Simulation summary

Ta3Nb (Fm-3m) by r²SCAN -> elastic constant (C11) 267 GPa, elastic constant (C12) 160 GPa, elastic constant (C44) 60.9 GPa